Calculated properties

We ran r²SCAN on Ba2O7V2 (space group No. 2) and found that its avg. Bader vol. (Ba) is 24.1 Å³, its avg. Bader vol. (V) is 7.6 Å³ and its avg. Bader vol. (O) is 16.7 Å³. When Bi4CaIn3 (space group No. 12) is calculated with r2SCAN+rVV10, the avg. Bader vol. (Ca) is 15.5 Å³, the avg. Bader vol. (In) is 27.1 Å³ and the avg. Bader vol. (Bi) is 34.3 Å³. We ran r2SCAN+rVV10 on C7H6S4 (space group No. 14) and found that its avg. Bader vol. (C) is 10.0 Å³, its avg. Bader vol. (H) is 6.4 Å³ and its avg. Bader vol. (S) is 25.5 Å³. We ran r²SCAN on As2CeLi2 (space group No. 164) and found that its avg. Bader vol. (Li) is 3.9 Å³, its avg. Bader vol. (Ce) is 20.5 Å³ and its avg. Bader vol. (As) is 39.7 Å³. When Ge2LaLiPd (space group No. 119) is calculated with r²SCAN, the avg. Bader vol. (Li) is 3.4 Å³, the avg. Bader vol. (La) is 22.6 Å³, the avg. Bader vol. (Pd) is 22.7 Å³ and the avg. Bader vol. (Ge) is 24.1 Å³. We ran r²SCAN on AuNi2Y6 (space group No. 71) and found that its avg. Bader vol. (Y) is 21.1 Å³, its avg. Bader vol. (Ni) is 26.4 Å³ and its avg. Bader vol. (Au) is 41.2 Å³. When CrO7P2 (space group No. 5) is calculated with r2SCAN+U, the avg. Bader vol. (Cr) is 6.7 Å³, the avg. Bader vol. (P) is 2.7 Å³ and the avg. Bader vol. (O) is 13.8 Å³. When C7H17NO2Si (space group No. 4) is calculated with r2SCAN+rVV10, the avg. Bader vol. (N) is 12.3 Å³, the avg. Bader vol. (H) is 6.2 Å³, the avg. Bader vol. (Si) is 4.6 Å³, the avg. Bader vol. (C) is 10.6 Å³ and the avg. Bader vol. (O) is 16.4 Å³. When ScZrAu2 (space group P4/mmm) is calculated with r²SCAN, the avg. Bader vol. (Sc) is 11.1 Å³, the avg. Bader vol. (Zr) is 14.6 Å³ and the avg. Bader vol. (Au) is 26.6 Å³. We ran r²SCAN on CoMnPtZn (space group No. 216) and found that its avg. Bader vol. (Mn) is 10.4 Å³, its avg. Bader vol. (Co) is 12.4 Å³, its avg. Bader vol. (Pt) is 20.3 Å³ and its avg. Bader vol. (Zn) is 11.1 Å³. When Ba3Cu4Al2 (space group C2/m) is calculated with r²SCAN, the avg. Bader vol. (Ba) is 31.0 Å³, the avg. Bader vol. (Cu) is 25.6 Å³ and the avg. Bader vol. (Al) is 19.8 Å³. We ran r²SCAN on SrSiTeO6 (space group P-31c) and found that its avg. Bader vol. (Sr) is 17.5 Å³, its avg. Bader vol. (Si) is 2.6 Å³, its avg. Bader vol. (Te) is 8.6 Å³ and its avg. Bader vol. (O) is 14.5 Å³.